MACE-MPA-0 (machine-learned potential) gives ordered NbAs0.125P0.875 (C2, #5) a conventional cell volume of 504.7 Å³, a number of atoms in the cell of 32 and a volume per atom of 15.77 Å³.
MACE-MPA-0 (machine-learned potential) predicts that LaPdGe2Si (I4mm, #107) has a volume of the unit cell (10 atoms) of 199.6 Å³.
r2SCAN+rVV10 gives RbVCl6 (F-43m) a volume of the unit cell (Z = 4) of 902.7 Å³.
DFT-r2SCAN predicts that Ti4NiH5 (I-4m2, #119) has a volume of the conventional unit cell of 178.8 Å³ and a number of formula units Z of 2.
DFT-r2SCAN gives TiTaMo3 (Fmm2, #42) a unit cell volume (20 atoms) of 322.9 Å³.
DFT-r2SCAN gives ZrPd5Al (P4/mmm, #123) a volume of the unit cell of 112.1 Å³ and a number of atoms in the cell of 7.
DFT-PBE predicts that Lu3SnN (Pm-3m) has a unit cell volume (5 atoms) of 101.9 Å³ and a volume per atom of 20.38 Å³.
DFT-r2SCAN gives Pt4Cu5Al (P-1) a volume of the unit cell (10 atoms) of 132.4 Å³.
optB88-vdW predicts that AgSn3 (P-6m2) has a cell volume (4 atoms) of 104.2 Å³.
DFT-PBEsol predicts that AuP (Imma, #74) has a cell volume V of 161.3 Å³ and a number of formula units Z of 4.
PET-OMAD-S (machine-learned potential) gives SnAgGe (F-43m) a unit-cell volume (Z = 4) of 266.7 Å³ and a volume per atom of 22.23 Å³.
DFT-r2SCAN predicts that MnGaAl (Amm2, #38) has a unit cell volume (12 atoms) of 195.2 Å³ and a volume per atom of 16.27 Å³.
DFT-r2SCAN gives Sc2NiAl (P4/mmm, #123) a unit cell volume (Z = 1) of 70.04 Å³.
AM05 gives V2Ni2PtPd (Pmm2) a volume of the conventional unit cell of 75.05 Å³ and a number of atoms in the cell of 6.
DFT-PBEsol predicts that ZrMnGaC (P-6m2, #187) has a unit cell volume of 108.0 Å³ and a number of formula units Z of 2.
DFT-r2SCAN predicts that CaY2Ag6 (P6/mmm, #191) has a cell volume V of 201.6 Å³ and a number of atoms in the cell of 9.
r2SCAN+rVV10 predicts that TiSn3O8 (Immm, #71) has a unit cell volume (Z = 2) of 278.4 Å³.
PBE+D3(BJ) gives AlGaO3 (Cm, #8) a volume of the conventional unit cell (20 atoms) of 203.2 Å³ and a volume per atom of 10.16 Å³.
DFT-r2SCAN predicts that YInN2 (P3m1) has a cell volume V (Z = 1) of 61.36 Å³.
DFT-PBE gives VBiAl2O6 (R3, #146) a unit cell volume (hexagonal axes) of 319.3 Å³ and a number of formula units Z of 3.
DFT (LDA) gives rock-salt LaAs (Fm-3m) a cell volume (Z = 4) of 223.1 Å³.
DFT-r2SCAN predicts that BiTeSe (C2/m) has a cell volume V (Z = 4) of 413.0 Å³.
DFT-PBE gives CuAlCr4S8 (F-43m, #216) a unit cell volume of 989.3 Å³, a number of atoms in the cell of 56 and a volume per atom of 17.67 Å³.
DFT-r2SCAN predicts that La2Ir4CuGa3 (P-4m2) has a volume of the unit cell (Z = 1) of 185.9 Å³.